{"formula": "Tl3BSe3", "sg": "P21/m", "xc": "r2SCAN+rVV10", "main component Vzz of the EFG tensor at B [×10²¹ V/m²]": 2.21, "B-site field-gradient asymmetry parameter": 0.00, "modulus of the boron nuclear quadrupole coupling e²Qq/h [MHz]": 2.16, "frequency of the uppermost B NQR line [MHz]": 1.08}
{"formula": "LaTa2Ru2", "sg": "I4/mmm, #139", "xc": "r²SCAN", "main component Vzz of the EFG tensor at La [×10²¹ V/m²]": 3.29, "La-site field-gradient asymmetry parameter": 0.00, "modulus of the lanthanum nuclear quadrupole coupling e²Qq/h [MHz]": 16.4, "frequency of the uppermost La NQR line [MHz]": 3.51, "main component Vzz of the EFG tensor at Ta [×10²¹ V/m²]": 26.4, "Ta-site field-gradient asymmetry parameter": 0.00}
{"formula": "Ac2OTe2", "sg": "Ibam, #72", "xc": "r2SCAN+rVV10", "main component Vzz of the EFG tensor at Te [×10²¹ V/m²]": 7.89, "Te-site field-gradient asymmetry parameter": 0.07}
{"formula": "K3PtHS2O6Cl2", "sg": "Cmc21", "xc": "r²SCAN", "main component Vzz of the EFG tensor at H [×10²¹ V/m²]": 0.56, "H-site field-gradient asymmetry parameter": 0.92, "modulus of the hydrogen nuclear quadrupole coupling e²Qq/h [MHz]": 0.039, "frequency of the uppermost H NQR line [MHz]": 0.038, "main component Vzz of the EFG tensor at S [×10²¹ V/m²]": -7.57, "S-site field-gradient asymmetry parameter": 0.49}
{"formula": "Rb4YI7", "sg": "C2/m, #12", "xc": "r2SCAN+rVV10", "main component Vzz of the EFG tensor at Y [×10²¹ V/m²]": 5.32, "Y-site field-gradient asymmetry parameter": 0.47}
{"formula": "Cs2PaBr2Cl4", "sg": "C2/m", "xc": "r2SCAN+rVV10", "main component Vzz of the EFG tensor at Cs [×10²¹ V/m²]": 1.30, "Cs-site field-gradient asymmetry parameter": 0.43, "modulus of the cesium nuclear quadrupole coupling e²Qq/h [MHz]": 0.108, "frequency of the uppermost Cs NQR line [MHz]": 0.023, "main component Vzz of the EFG tensor at Br [×10²¹ V/m²]": 7.13, "Br-site field-gradient asymmetry parameter": 0.47}
{"formula": "Ti2Ir5GaB2", "sg": "P4/mbm", "xc": "r²SCAN", "main component Vzz of the EFG tensor at Ti [×10²¹ V/m²]": 3.88, "Ti-site field-gradient asymmetry parameter": 0.89, "modulus of the titanium nuclear quadrupole coupling e²Qq/h [MHz]": 23.2, "frequency of the uppermost Ti NQR line [MHz]": 4.55, "main component Vzz of the EFG tensor at Ga [×10²¹ V/m²]": 2.73, "Ga-site field-gradient asymmetry parameter": 0.05}
{"formula": "CaPTe3", "sg": "P2_1/c, #14", "xc": "r2SCAN+rVV10", "main component Vzz of the EFG tensor at Ca [×10²¹ V/m²]": -1.10, "Ca-site field-gradient asymmetry parameter": 0.92, "modulus of the calcium nuclear quadrupole coupling e²Qq/h [MHz]": 1.08, "frequency of the uppermost Ca NQR line [MHz]": 0.211, "main component Vzz of the EFG tensor at P [×10²¹ V/m²]": 1.44, "P-site field-gradient asymmetry parameter": 0.17}
{"formula": "CaAg2MnBr6", "sg": "R-3", "xc": "r2SCAN+U+rVV10", "main component Vzz of the EFG tensor at Mn [×10²¹ V/m²]": -0.31, "Mn-site field-gradient asymmetry parameter": 0.00, "modulus of the manganese nuclear quadrupole coupling e²Qq/h [MHz]": 2.48, "frequency of the uppermost Mn NQR line [MHz]": 0.744, "main component Vzz of the EFG tensor at Br [×10²¹ V/m²]": 7.91, "Br-site field-gradient asymmetry parameter": 0.98}
{"formula": "La5PdAu2", "sg": "Pbam, #55", "xc": "r²SCAN", "main component Vzz of the EFG tensor at Pd [×10²¹ V/m²]": -8.03, "Pd-site field-gradient asymmetry parameter": 0.23, "modulus of the palladium nuclear quadrupole coupling e²Qq/h [MHz]": 128, "frequency of the uppermost Pd NQR line [MHz]": 38.1}
{"formula": "Rb2AgHgF6", "sg": "Fm-3m, #225", "xc": "r²SCAN", "main component Vzz of the EFG tensor at Rb [×10²¹ V/m²]": 0.01, "main component Vzz of the EFG tensor at Ag [×10²¹ V/m²]": 0.04, "main component Vzz of the EFG tensor at F [×10²¹ V/m²]": 13.2, "F-site field-gradient asymmetry parameter": 0.00}
{"formula": "NaPaOS2", "sg": "Cmcm", "xc": "r²SCAN", "main component Vzz of the EFG tensor at Na [×10²¹ V/m²]": 1.60, "Na-site field-gradient asymmetry parameter": 0.31, "modulus of the sodium nuclear quadrupole coupling e²Qq/h [MHz]": 4.02, "frequency of the uppermost Na NQR line [MHz]": 2.04, "main component Vzz of the EFG tensor at Pa [×10²¹ V/m²]": -56.8, "Pa-site field-gradient asymmetry parameter": 0.29}
{"formula": "BaFeNiAs2", "sg": "I-4m2", "xc": "r²SCAN", "main component Vzz of the EFG tensor at Ba [×10²¹ V/m²]": -5.76, "Ba-site field-gradient asymmetry parameter": 0.00, "modulus of the barium nuclear quadrupole coupling e²Qq/h [MHz]": 32.9, "frequency of the uppermost Ba NQR line [MHz]": 16.4, "main component Vzz of the EFG tensor at Fe [×10²¹ V/m²]": 1.85, "Fe-site field-gradient asymmetry parameter": 0.07}
{"formula": "LaCo4", "sg": "I4/mmm, #139", "xc": "r²SCAN", "main component Vzz of the EFG tensor at La [×10²¹ V/m²]": -3.68, "La-site field-gradient asymmetry parameter": 0.00, "modulus of the lanthanum nuclear quadrupole coupling e²Qq/h [MHz]": 18.3, "frequency of the uppermost La NQR line [MHz]": 3.92}
{"formula": "ScRuH3", "sg": "Cmc2_1, #36", "xc": "r²SCAN", "main component Vzz of the EFG tensor at Sc [×10²¹ V/m²]": 1.78, "Sc-site field-gradient asymmetry parameter": 0.64, "modulus of the scandium nuclear quadrupole coupling e²Qq/h [MHz]": 9.47, "frequency of the uppermost Sc NQR line [MHz]": 1.94, "main component Vzz of the EFG tensor at Ru [×10²¹ V/m²]": 12.0, "Ru-site field-gradient asymmetry parameter": 0.40}
{"formula": "RbNdTe4", "sg": "P4/nbm", "xc": "r2SCAN+rVV10", "main component Vzz of the EFG tensor at Rb [×10²¹ V/m²]": -1.54, "Rb-site field-gradient asymmetry parameter": 0.00, "modulus of the rubidium nuclear quadrupole coupling e²Qq/h [MHz]": 4.96, "frequency of the uppermost Rb NQR line [MHz]": 2.48, "main component Vzz of the EFG tensor at Te [×10²¹ V/m²]": 72.6, "Te-site field-gradient asymmetry parameter": 0.15}